Computed values

LaNi12B6 in Cmc2_1
functional: vdW-DF2
formation energy: -0.3 eV/atom

KBa2IrO4 in I4/mmm
functional: r²SCAN
formation energy: -2.0 eV/atom

ZnAl2GeN4 in I-4
functional: HSE
formation energy: -0.9 eV/atom

BaWN3 in C2/m
functional: r²SCAN
formation energy: -0.8 eV/atom

YCu3B2 in P6/mmm
functional: HSE
formation energy: 0.1 eV/atom

PuHCl in R-3m
functional: r2SCAN+rVV10
formation energy: -1.4 eV/atom

Ti2AgH2 in I4/mmm
functional: OFR2
formation energy: -0.3 eV/atom

TiSn7O16 in Immm, NM calculation
functional: r2SCANh
formation energy: -2.0 eV/atom

MgTiO2 in P-1
functional: HSE
formation energy: -2.6 eV/atom

Ag3NbS4 in P-43m
functional: r2SCAN+rVV10
formation energy: -0.5 eV/atom

SnC2H6F2 in P2_1/c
functional: r2SCAN+rVV10
formation energy: -0.8 eV/atom

MgPd2Al3 in P6/mmm
functional: r²SCAN
formation energy: -0.6 eV/atom

Sm2Cu2In in Cmmm
functional: MACE-MPA-0 (machine-learned potential)
formation energy: -0.4 eV/atom

Rb2ZnH4 in Pnma
functional: r²SCAN
formation energy: -0.3 eV/atom

Ba2Al3Sn in Pmm2
functional: PBEsol+D3(BJ)
formation energy: -0.3 eV/atom

NbAu2 in P6/mmm
functional: PET-OMat (a learned potential that was trained on PBE), at its own relaxed structure and not DFT's
formation energy: -0.2 eV/atom

CeMnO(AsO4) in C2/c
functional: r2SCAN+U
formation energy: -2.4 eV/atom

Sr2Mg2Ag4AlIn3 in Cm
functional: PET-MAD-S 1.6 (machine-learned potential)
formation energy: -0.3 eV/atom

Ge2TeSe in R-3m
functional: r2SCAN+rVV10
formation energy: -0.1 eV/atom

La3Ni in Pnma
functional: r2SCAN+D4
formation energy: -0.2 eV/atom
measured: formation enthalpy -52.1 kJ/mol

TiCoCuIn in F-43m
functional: OFR2
formation energy: -0.2 eV/atom

NiGa2S4 in P-3m1
functional: r2SCAN+rVV10
formation energy: -0.7 eV/atom

corundum-type V2O3 in R-3c
functional: HSE06+D3
formation energy: -2.7 eV/atom
measured: formation enthalpy -1229 kJ/mol (corundum)

β-NiAl
functional: r²SCAN
formation energy: -0.7 eV/atom
measured: formation enthalpy -28.1 kcal/mol (298 K)

NiVF4 in P2/c
functional: r2SCAN+U
formation energy: -2.6 eV/atom

Ti2V2ZnAlC2 in Imm2
functional: HSE
remark: doubtful: it includes the strain energy of another functional's geometry
formation energy: -0.6 eV/atom

SbGaSe2Te in R3m
functional: r²SCAN
remark: doubtful: it includes the strain energy of another functional's geometry
formation energy: -0.3 eV/atom

La2Ge2Se in R-3m
functional: r2SCAN+rVV10
formation energy: -1.4 eV/atom

TaPt7 in P-6m2
functional: r²SCAN
formation energy: -0.3 eV/atom

Zn7V3O12(SO4)(OH)3 in P6_3mc
functional: r²SCAN
formation energy: -1.9 eV/atom

CaCl2-type CaBr2 in Pnnm
functional: HSE
formation energy: -2.2 eV/atom
measured: formation enthalpy -675 kJ/mol (298 K)

TiTa3CN3 in P3m1
functional: GGA-PBEsol
formation energy: -1.1 eV/atom